Compound; Space group; Functional; Result
In2La5Ge2; Cmce; r2SCAN meta-GGA; "5p-projected electron count per In site in the occupied bands 2.1; occupied In 5p band center relative to the Fermi level -1.06 eV; 4s-projected electron count per Ge site in the occupied bands 1.4; occupied Ge 4s band center relative to the Fermi level -7.89 eV; 4p-projected electron count per Ge site in the occupied bands 2.9; occupied Ge 4p band center relative to the Fermi level -1.81 eV"
Y2La3Sb3; P6_3/mcm; r²SCAN+rVV10; "5d-projected electron count per La site in the occupied bands 2.2; occupied La 5d band center relative to the Fermi level -1.71 eV; 4f-projected electron count per La site in the occupied bands 0.1; occupied La 4f band center relative to the Fermi level -1.69 eV; 4d-projected electron count per Y site in the occupied bands 2.1; occupied Y 4d band center relative to the Fermi level -1.83 eV"